First-principles data

C<sub>14</sub>H<sub>14</sub>O<sub>2</sub> in P-1
functional: r2SCAN+rVV10 shifted to the HSE06 gap
static refractive index n(0): 1.75
optical dielectric constant: 3.05
refractive index at 589 nm: 1.78
long-wavelength birefringence: 0.319
Δn at 589 nm: 0.357
Abbe number: 29

monoclinic AlInGa2Sb3As in Cm, No. 8
functional: MACE-MPA-0 (machine-learned potential)
wavenumber of the lowest-lying optical phonon at the Brillouin zone centre (negative if imaginary): 55.25 cm-1